Calculated properties

ZrNi2Si2 [I4/mmm, #139], +1.2% biaxial strain parallel to (001) / HSE06 / lowest optical phonon at the zone centre (negative if imaginary): 167.3 cm⁻¹